Simulation summary

PBEsol predicts that a neutral Al-site vacancy (VAl) in tetragonal BaAl2Sn2 in I4/mmm (simulation box of 25 atoms) has an average nearest-neighbor outward relaxation at the defect site of -0.283 Å and a max. displacement of host atoms of 0.312 Å. r2SCAN+D3(BJ) predicts that a neutral S-site vacancy (VS) (site 1 of 7) in monoclinic Nb2Mo2S7Se in Pm (simulation box of 24 atoms) has an average nearest-neighbor outward relaxation at the defect site of 0.069 Å and a max. displacement of host atoms of 0.214 Å. r2SCAN predicts that a neutral Cu antisite on the Pd site (CuPd) (site 1 of 7) in orthorhombic Pd14CuBi in Amm2 (simulation box of 32 atoms) has an average nearest-neighbor outward relaxation at the defect site of -0.029 Å and a max. displacement of host atoms of 0.044 Å. r2SCAN predicts that a neutral Ti-site vacancy (VTi) in orthorhombic TiAl2 in Pmmn (simulation box of 24 atoms) has an average nearest-neighbor outward relaxation at the defect site of -0.053 Å and a max. displacement of host atoms of 0.211 Å. r2SCAN gives a neutral Pd-site vacancy (VPd) (10-fold site) in monoclinic Ca3Pd4Bi2 in C2/m (simulation box of 36 atoms) an average nearest-neighbor outward relaxation at the defect site of -0.031 Å and a max. displacement of host atoms of 0.186 Å. r2SCAN gives a neutral Ga vacancy in V2CoGa in P4/mmm (32-atom cell) an average nearest-neighbor outward relaxation at the defect site of -0.067 Å and a max. displacement of host atoms of 0.125 Å. r2SCAN gives a neutral Ta-site vacancy (VTa) (site 3 of 3) in monoclinic ZrTa5C6 in P2/m (simulation box of 24 atoms) an average nearest-neighbor outward relaxation at the defect site of 0.068 Å and a max. displacement of host atoms of 0.107 Å. r2SCAN gives a neutral Ge-site vacancy (VGe) (site 1 of 3) in trigonal SnGe3C2 in P3m1 (simulation box of 24 atoms) (remark: doubtful: the result may have an error that comes from the set-up or the analysis) an average nearest-neighbor outward relaxation at the defect site of 0.212 Å.